Computed values

r2SCAN+rVV10 run on monoclinic Zn2Sn2Sb3As (C2, monoclinic) finished: occupied Sb 5s band centre relative to the VBM = -9.53 eV, 5p-projected electron count per Sb site in the occupied bands = 3.8, occupied Sb 5p band centre relative to the VBM = -2.79 eV, 4s-projected electron count per As site in the occupied bands = 1.7, occupied As 4s band centre relative to the VBM = -11.34 eV, 4p-projected electron count per As site in the occupied bands = 4.0